DFT results

Compound & Space group & System & Method & Refractive index at 589 nm with excitons & experiment \\
\hline
monoclinic CaHfGeO$_{5}$ & #15 & +2% biaxial strain in the (001) plane & HSE06+BSE & 1.975 & - \\
baddeleyite-type hafnia & - & +2% biaxial strain in the (010) plane & HSE06+BSE & 2.220 & HfO2 (monoclinic, P21/c): refractive index 1.88 (film, at 630 nm, sputtered 120 min, 410 nm thick, spectrophotometry) \\
orthorhombic YAlGeO$_{5}$ & #55 & +3.38% shear strain between [100] and [001] & HSE06+BSE & 1.959 & - \\
Mg2AlTaO6 & Fm-3m & - & G0W0+BSE & 2.128 & - \\